trigonal La₄O₅Te (P3̄m1); a calculation of effective masses (r²SCAN on HSE06's structure, without spin-orbit coupling); r²SCAN mean hole effective mass mh*: 0.83 m_e; m*_DOS,e: 1.33 m_e; electron effective mass in the lightest direction: 0.76 m_e; m*e along the heaviest axis: 5.70 m_e; energy of the next band above the CBM at the same k-point, relative to the CBM: 0.99 eV; hole DOS mass: 2.18 m_e
hexagonal aluminum selenide (AlSe) (P6₃/mmc); a calculation of effective masses (r²SCAN on HSE06's structure, without spin-orbit coupling); r²SCAN mean hole effective mass mh*: 1.08 m_e; m*_DOS,e: 1.60 m_e; electron effective mass in the lightest direction: 0.52 m_e; m*e along the heaviest axis: 1.04 m_e; energy of the next band above the CBM at the same k-point, relative to the CBM: 0.21 eV; hole DOS mass: 4.42 m_e